DFT results

A-La₂O₃, Zr(La)-v(La) associate by HSE06 (remark: the host may rearrange around Zr_La–v_La(0)) -> total spin moment for q = 0 0 μB
AgPd₃S₄ (P4₂/m) by r²SCAN -> shear modulus G 26 GPa, Young's modulus 72 GPa
Hf₅N₄ (I4/m) by r²SCAN -> elastic tensor component C16 2.2 GPa
MgW₄Ir₅ (P4/mmm) by r²SCAN -> interband contribution to ε2 at 0.5 eV 38, interband contribution to ε2 at 0.75 eV 28, interband contribution to ε2 at 1 eV 25, interband contribution to ε2 at 1.25 eV 28, interband contribution to ε2 at 1.5 eV 29, interband contribution to ε2 at 2 eV 30
Sr2(BO3)Br (P-3m1) by r²SCAN -> V/N 18.1 A^3/atom
NaFeAlH₆ (P312), +1.5% equibiaxial strain in (0001) by WC -> calculated minimum vertical band gap 0.970 eV
Bi2MgTe4 (R-3m), holes by r²SCAN with spin–orbit coupling (remark: The undoped crystal's own electrons and holes change the coefficient by 10 μV/K or more up to 10¹⁹ per cm³ at 600 K and up to 10²⁰ at 900 K, and the second set's often at heavier doping and lower temperature too. Those values, of which some even have their sign reversed, hang on the gap, and on giving electrons and holes the same relaxation time. r2SCAN usually makes a gap too narrow. HSE06 gives these bands a gap of 0.32 eV) -> maximum power factor divided by relaxation time at 300 K with a Seebeck coefficient magnitude of at least 100 μV/K 3.1 ×10¹⁰ W/(m K² s)
orthorhombic inverse perovskite Sr₃SiO(001), top layer 2 Sr, then Sr, from the bulk band edges by r²SCAN+rVV10 -> E_vac − E_CBM 1.41 eV
Ba₂Mg₂MnF₁₀ (C2/m) by r²SCAN+U -> local magnetic moment on Mn 4.18 μB
RaFe2F7 (P-1) by r²SCAN+U -> total spin moment (SOC included) 1.00 μB per formula unit
Sc2GaTe (Cmcm) by r²SCAN -> ρλ figure of merit along the worst transport axis 48.5 ×10⁻¹⁶ Ω m²
Ni₂In₃Bi (Fmm2), fixed Ag₂In₃Bi cell by HSE06 (remark: doubtful: this method may have relaxed the cell to another structure than the given one) -> average DOS within approximately ±0.2 eV of the Fermi level 0.433 states/eV per atom
Na₃Ga(HPO₄)(PO₄)(OH) (C2/m) by r²SCAN -> first-neighbor distance r(H–O) 0.97 Å, first-neighbor distance r(P–O) 1.51 Å, first-neighbor distance r(Ga–O) 1.93 Å, first-neighbor distance r(Na–O) 2.18 Å
CuCoPtS4 (Imma) by r²SCAN with spin–orbit coupling (remark: The undoped crystal's own electrons and holes change the coefficient by 10 μV/K or more up to 10¹⁹ per cm³ at 600 K and up to 10²⁰ at 900 K, and the second set's often at heavier doping and lower temperature too. Those values, of which some even have their sign reversed, hang on the gap, and on giving electrons and holes the same relaxation time. r2SCAN usually makes a gap too narrow. HSE06 gives these bands a gap of 1.16 eV) -> σ/τ (undoped, 600 K) 0.024 ×10¹⁸ per Ω m s, σ/τ (undoped, 900 K) 0.42 ×10¹⁸ per Ω m s
Ti4Co7Sn6 (R-3m) by r²SCAN -> ΔHf -0.07 eV per atom
TaAsPCl₁₃ (Cmc2₁) by r²SCAN+rVV10 -> effective hole mass parallel to b 4.0 m0, hole mass along the a-axis 7.2 m0, hole effective mass along [001] 13 m0